{"compound": "Zr2VCo2Cu", "space_group": "P-1", "method": "PBEsol", "volume of the conventional unit cell [Å³]": 85.00, "number of formula units Z": 1}